Calculated properties

At the r²SCAN+U level, Tl2ZnVF6 (space group Fm-3m, No. 225) shows a V_zz(Tl) of 0.00 ×10²¹ V/m², a V_zz(Zn) of 0.00 ×10²¹ V/m², a V_zz(V) of 0.00 ×10²¹ V/m², a V_zz(F) of 8.12 ×10²¹ V/m² and a quadrupole asymmetry parameter for fluorine of 0.00.
According to r2SCAN meta-GGA, Cu2MgCr4S8 (space group R-3m, No. 166) has a Cu local moment of -0.04 μB.
According to r2SCAN meta-GGA, Sc4GeC2Bi (space group P-6m2, No. 187) has a V_zz(Bi) of -81.7 ×10²¹ V/m², a quadrupole asymmetry parameter for bismuth of 0.00, an absolute value of the nuclear quadrupole coupling constant of bismuth of 834 MHz and a frequency of the uppermost Bi NQR line of 139 MHz.
At the r²SCAN+rVV10 level, manganese bismuth selenide (space group C2/m, No. 12) shows an energy above the convex hull of 1 meV per atom, a cohesive energy of the solid of 3.34 eV atom⁻¹, a density ρ of 7.09 g cm⁻³ and a heat of formation with spin-orbit effects included of -0.505 eV atom⁻¹.
According to r²SCAN+U, ZnNiF4 (space group Cmmm, No. 65) has a CBM effective mass of 0.48 m₀.
According to DFT (PBEsol), Li2CoCrO4 (space group C2/m, No. 12) (uniaxial strain ε = +1% along [001]) has a largest O–ligand distance in the first coordination shell of 2.176 Å and an average strain perpendicular to the loading direction of -0.250 %.
At the r²SCAN with HSE06 band edges level, a Cu-on-Ge antisite defect in BaCu2GeS4 (space group P3_121, No. 152) (under the most favorable growth conditions for the defect) shows a defect formation energy at the valence band maximum (q = -2) of 3.35 eV and a defect formation energy at the valence band maximum (q = -3) of 5.62 eV.
According to r²SCAN with spin–orbit coupling, electrons in Ga3AsSe3 (space group Cm) (remark: The undoped crystal's own electrons and holes change the coefficient by 10 μV/K or more up to 10¹⁸ per cm³ at 900 K, and the second set's often at heavier doping and lower temperature too. Those values hang on the gap, and on giving electrons and holes the same relaxation time. r2SCAN usually makes a gap too narrow. HSE06 gives these bands a gap of 1.31 eV) has a thermopower S with 1e+18 carriers/cm³ at 900 K of -408 uV/K, a thermopower S with 1e+19 carriers/cm³ at 900 K of -258 uV/K and a thermopower S with 1e+20 carriers/cm³ at 900 K of -155 uV/K.
At the r2SCAN meta-GGA level, MgCd2S3 (space group Imm2, No. 44) shows a nearest-neighbour Mg–S distance of 2.45 Å and a nearest-neighbour Cd–S distance of 2.54 Å.
At the r²SCAN+rVV10 with HSE06 band edges level, Se incorporated on the P sublattice in o-silicon diphosphide (space group Pbam, No. 55) (Wyckoff site 4h, x = 0.04, y = 0.88, z = 0.5) shows a (+1/0) defect level above the top of the valence band of 1.82 eV and a (+1/0) defect level below the bottom of the conduction band of 0.05 eV.
According to HSE06 with spin–orbit coupling, holes in C6H8AgIN2 (space group P-1, No. 2) has a max. power factor/τ (T = 300 K) of 9.7 ×10¹⁰ W/(m K² s), a max. power factor/τ (T = 600 K) of 13 ×10¹⁰ W/(m K² s) and a max. power factor/τ (T = 900 K) of 14 ×10¹⁰ W/(m K² s).
At the r²SCAN+U level, Mg2TaMoO6 (space group P21/m) shows an average Mg Bader charge of 1.77 e, an average Ta Bader charge of 3.00 e, an average Mo Bader charge of 1.98 e and an average O Bader charge of -1.42 e.
According to r²SCAN+rVV10, Rb2PbPuS4 (space group P2/m) has an energy above the convex hull of 0.0 meV per atom, a cohesive energy of the solid of 4.05 eV atom⁻¹, a density ρ of 5.43 g cm⁻³ and a heat of formation with spin-orbit effects included of -1.430 eV atom⁻¹.
According to HSE06 hybrid DFT, AgAu2O4 (space group I41/a) has a magnitude of the largest Ag magnetic moment within atomic spheres of 0.48 μB and a magnitude of the largest O magnetic moment within atomic spheres of 0.12 μB.
At the r²SCAN with spin–orbit coupling level, electrons in Cd2TeSe (space group P-4m2) shows a max. power factor/τ (T = 300 K) of 1.1 ×10¹⁰ W/(m K² s), a max. power factor/τ (T = 600 K) of 3.2 ×10¹⁰ W/(m K² s) and a max. power factor/τ (T = 900 K) of 5.8 ×10¹⁰ W/(m K² s).
At the r²SCAN+rVV10 with HSE06 band edges level, 1L-TiS3 in contact with NbSe2 (remark: this method failed a lab check: a barrier's change between two contacts, against spectra) shows an n-type barrier height of 0.88 eV and a p-type barrier height of 0.236 eV.
At the r2SCAN meta-GGA level, Sc5Rh2Ga5 (space group Immm, No. 71) shows a maximum ρλ over the transport axes of 32.5 ×10⁻¹⁶ Ω m².
According to GW (G0W0@r²SCAN), calcium metavanadate (space group C2/c, No. 15) has a theoretical E_g (direct) of 5.63 eV, a Z factor at the valence band edge of 0.73 and a Z_CBM of 0.74.
According to r2SCAN meta-GGA, the (110) surface plane of stannite Cu2HgSnSe4 (space group I-42m, No. 121) (outermost layer HgSnSe2, subsurface Cu2Se2) has a vacuum work function of 5.22 eV.
According to r²SCAN+U shifted to the HSE06 gap, Rb3Zn2VF9 (space group P-3m1) has a static refractive index n(0) of 1.53, a clamped-ion dielectric permittivity ε(∞) of 2.34, an optical constant n at 589 nm of 1.54, a long-wavelength birefringence of 0.000, a birefringence at 589 nm of 0.000 and a constringence of 84.
At the r²SCAN+rVV10 level, Sc4SbTe4 (space group C2/m) shows a scandium 3d occupation number per atom of 1.8, an occupied Sc 3d band center relative to the Fermi level of -3.00 eV, an antimony 5s occupation number per atom of 1.6, an occupied Sb 5s band center relative to the Fermi level of -10.00 eV, an antimony 5p occupation number per atom of 4.1 and an occupied Sb 5p band center relative to the Fermi level of -3.08 eV.
At the r2SCAN meta-GGA level, Pb7Se3Te4 (space group R-3m, No. 166) (uniaxial strain ε = -0.8% along [0001]) (remark: doubtful) shows a CBM effective mass of 0.15 m₀.
At the r2SCAN meta-GGA level, Y(CN2)F (space group P2_1/m, No. 11) shows a Fröhlich polaron constant α of conduction electrons of 3.13, an electron polaron stabilization energy of 197 meV, a hole Fröhlich coupling constant of 3.01, a binding energy of the hole polaron of 181 meV and an effective LO phonon energy ħω_LO of 60 meV.
At the PBEsol+SOC level, Ga2B3P5 (space group Imm2, No. 44) (remark: doubtful: the gap is so narrow that the bands may be crossed or inverted) shows a theoretical electronic band gap of 0.10 eV.